At the r2SCAN with spin–orbit coupling level, negative charge carriers (e⁻) in rhombohedral CaMgTe2 in R-3m shows a highest power factor over relaxation time (300 K) of 16 ×10¹⁰ W/(m K² s), a highest power factor over relaxation time (600 K) of 54 ×10¹⁰ W/(m K² s) and a highest power factor over relaxation time (900 K) of 96 ×10¹⁰ W/(m K² s).

According to DFT (r2SCAN), monoclinic LaCdAl in C2/m has a shear modulus of 37 GPa and a Young's modulus of 92 GPa.

At the r2SCAN+rVV10 level, orthorhombic SrLa2Te4 in Imma shows an energy above hull of 87 meV/atom, a cohesive energy of 4.76 eV/atom, a density of 5.20 g/cm³ and a formation energy with spin-orbit coupling of -1.838 eV/atom.

According to r2SCAN+rVV10, HgMnTe2 in R3m (remark: without LO-TO splitting) has a highest zone-center phonon of 230 cm⁻¹.

At the DFT-PBEsol level, rhombohedral AlB3As4 in R3m (P = 5 GPa) shows a lowest optical phonon at the zone centre (negative if imaginary) of 60.16 cm⁻¹.

At the DFT (r2SCAN) level, BiGa2RuO8 in Cmmm shows a sizes of spin moments (with spin-orbit coupling, Ru) of 0.55 μB.

At the DFT (r2SCAN) level, monoclinic Ni5Rh4Cu in C2/m shows a states at the Fermi level per eV per atom of its element (Ni 3d) of 1.09, a states at the Fermi level per eV per atom of its element (Rh 4d) of 0.97 and a states at the Fermi level per eV per atom of its element (Cu 3d) of 0.30.

According to r2SCAN+rVV10 shifted to the HSE06 gap, rhombohedral KAuBr2 in R-3m has a refractive index at long wavelengths of 1.66, an electronic permittivity of 2.74, a refractive index at 589 nm of 1.69, a birefringence at long wavelengths of 0.232, a birefringence at 589 nm of 0.253 and a Abbe number of 31.

At the HSE06 with spin–orbit coupling level, electrons in InSiTe in R-3m shows a Seebeck coefficient at 900 K (doping 1e+20 per cm³) of -229 μV/K and a Seebeck coefficient at 900 K (doping 1e+21 per cm³) of -97 μV/K.

According to DFT (r2SCAN), monoclinic ZrPdZn11 in C2/m has a quadrupole coupling size (Pd) of 30.8 MHz and a highest NQR line (Pd) of 9.12 MHz.

At the DFT-PBEsol level, rhombohedral AgBa2TlI6 in R3 shows a bulk modulus of 18 GPa.

At the DFT (r2SCAN) level, monoclinic KN3O4 in P2_1/c shows a r2SCAN gap without the coupling of 3.36 eV.

According to r2SCAN+rVV10, orthorhombic Ge3Se4 in P2_12_12_1 has a formation energy of -0.19 eV per atom.

According to DFT (r2SCAN), trigonal SrCaZnF6 in P-31c (absolute temperature 300 K) has a cubic forces at classical thermal displacements percent of harmonic of 25, a four phonon percent of heat carrying phonons scattering of 12 and a tunnelling percent of conductivity of 21.

According to DFT (r2SCAN), BaMgPdGa in R3m has a permittivity at 633 nm (ε1) of -7.5 and a permittivity at 633 nm (ε2) of 8.4.

At the hybrid DFT (HSE06) level, RbNa2Fe3(P2O7)2Cl in C2/c shows a calculated band gap of 4.20 eV.

According to DFT (r2SCAN), monoclinic RbH3Cu2S2O10 in C2/m (remark: not the ground state; doubtful) has a hole mass (harmonic mean over directions) of 2.999 m_e.

According to optB88-vdW, rhombohedral Mg2SSe in R-3m (under biaxial strain of +1% in the (0001) plane) has a volume of 19.9 Å³ per atom.

According to rVV10, Hf2Zr2S3Se5 in P3m1 (+3% biaxial strain in the (0001) plane, other dimensions held) has a lowest optical phonon at the zone centre (negative if imaginary) of 13.36 cm⁻¹.

According to hybrid DFT (HSE06), hexagonal Zr2AgAuZn2 in P-6m2 (P = 2.5 GPa) has a lowest optical phonon at the zone centre (negative if imaginary) of 81.28 cm⁻¹.

At the DFT (r2SCAN) level, a pair made of Hf-site Y and Zr-site Al (Y_Hf–Al_Zr) in HfZrO4 in Pc (chemically ordered alloy) shows a metastable transition level above valence band (0/-1) of 0.68 eV and a metastable transition level above valence band (-1/-2) of 0.56 eV.

According to DFT (r2SCAN), HfNiAl in P-62m (remark: metallic, and in good metals electrons carry most of the heat) has a bulk over shear modulus of 1.87, a longitudinal sound speed of 5.34 km/s, a transverse sound speed of 2.98 km/s, a mean sound speed of 3.32 km/s, a Debye temperature of 397 K and a minimum lattice thermal conductivity of 1.0 W/(m K).

At the r2SCAN+rVV10 level, P63/mmc Tl(0001) on Pmmn Cu3Ge(100) shows a work of separation of 1.36 J/m², a shortest distance across of 2.68 Å and a contact potential of -1.26 eV.

At the MACE-MPA-0 (machine-learned potential) level, orthorhombic Nb5Ag in Cmmm shows a volume of 18.1 Å³ per atom.